First-principles data

formula  symmetry  system  functional  remark  result
AlIrRuHf  F-43m, #216  uniaxially strained by +1% along [111]  vdW-DF2  -  wavenumber of the lowest-lying optical phonon at the Brillouin zone centre (negative if imaginary) 148.3 cm^-1
AuNbTiHf  P4mm, #99  -  DFT (PBEsol)  -  wavenumber of the lowest-lying optical phonon at the Brillouin zone centre (negative if imaginary) 102.1 cm^-1
AlRuSr2O6  Fm-3m, #225  -  HSE06 hybrid DFT  not the ground state  wavenumber of the lowest-lying optical phonon at the Brillouin zone centre (negative if imaginary) 31.16 cm^-1
Fe5W3  P4/mmm, #123  -  HSE06 hybrid DFT  -  wavenumber of the lowest-lying optical phonon at the Brillouin zone centre (negative if imaginary) 59.62 cm^-1
SnAlAgS4  I-4, #82  (001) plane strained biaxially by -0.8%  DFT (PBEsol)  -  wavenumber of the lowest-lying optical phonon at the Brillouin zone centre (negative if imaginary) 58.39 cm^-1; ε∞ (isotropic average) 6.858; mean long-wavelength refractive index 2.619; linear birefringence (e-ray index minus o-ray index) -0.023
CsCuIrCl6  P312  -  SevenNet-l3i5+D3(BJ) (machine-learned potential)  -  wavenumber of the lowest-lying optical phonon at the Brillouin zone centre (negative if imaginary) 28.28 cm^-1
TiCu4Al  Cmmm  -  r2SCAN meta-GGA  -  wavenumber of the lowest-lying optical phonon at the Brillouin zone centre (negative if imaginary) 34.05 cm^-1
Sn6S2Se3Te  C2/m  -  PET-OMat-S (machine-learned potential)  -  wavenumber of the lowest-lying optical phonon at the Brillouin zone centre (negative if imaginary) -33.90 cm^-1
Ta5Cu  C2/m  -  PET-OMat-S (machine-learned potential)  -  wavenumber of the lowest-lying optical phonon at the Brillouin zone centre (negative if imaginary) 82.69 cm^-1
Au5La  P4/mmm, #123  -  DFT (PBEsol)  -  wavenumber of the lowest-lying optical phonon at the Brillouin zone centre (negative if imaginary) 48.43 cm^-1
CsRb4H5  R-3m, #166  -  r2SCAN+D4  -  wavenumber of the lowest-lying optical phonon at the Brillouin zone centre (negative if imaginary) 30.46 cm^-1; ε∞ (isotropic average) 2.724; mean long-wavelength refractive index 1.650; linear birefringence (e-ray index minus o-ray index) 0.000
Co3Ni2Cu  P4/mmm, #123  with the lattice vectors of PtNi2Co3  MACE-MPA-0 (machine-learned potential)  -  wavenumber of the lowest-lying optical phonon at the Brillouin zone centre (negative if imaginary) 99.26 cm^-1
Ni2Ta  Cmmm, #65  -  PET-OMat-S (machine-learned potential)  -  wavenumber of the lowest-lying optical phonon at the Brillouin zone centre (negative if imaginary) 86.69 cm^-1
ScAlN2  R-3m  -  r2SCAN meta-GGA  -  wavenumber of the lowest-lying optical phonon at the Brillouin zone centre (negative if imaginary) 223.6 cm^-1; isotropic average of the lattice thermal conductivity tensor at 300 K 27.29 W/m·K; 300 K lattice thermal conductivity (LTC) transverse to the c axis 26.84 W/m·K; κL,c(300 K) 28.18 W/m·K; average κL at 300 K (isotopically pure) 27.29 W/m·K
AgAlS2  P3m1  -0.5% biaxial strain in the (10-10) plane  r2SCAN meta-GGA  -  wavenumber of the lowest-lying optical phonon at the Brillouin zone centre (negative if imaginary) 37.29 cm^-1
Al2PSb  I-42d  -  r2SCAN meta-GGA  -  wavenumber of the lowest-lying optical phonon at the Brillouin zone centre (negative if imaginary) 91.25 cm^-1; isotropic average of the lattice thermal conductivity tensor at 300 K 30.53 W/m·K; 300 K lattice thermal conductivity (LTC) transverse to the c axis 31.14 W/m·K; κL,c(300 K) 29.31 W/m·K; average κL at 300 K (isotopically pure) 30.93 W/m·K